Formula & Space group & Theory & Remark & Result \\
\hline
MgHg5S2Te4 & P3m1 & DFT (PBEsol) & - & conventional cell volume (Z = 1) 374.3 Å³ \\
rock-salt PbSe & No. 225 & DFT-LDA & - & conventional cell volume 221.5 Å³; number of atoms in the cell 8 \\
Mn2AuZn & P4/mmm & SevenNet-l3i5 (machine-learned potential) & doubtful: it relaxed to a cell whose proportions differ from the given one's by over 8% & conventional cell volume (Z = 1) 62.97 Å³ \\
Hg3Re8Se16 & No. 2 & r2SCAN+rVV10 & - & conventional cell volume 613.7 Å³; number of atoms in the cell 27 \\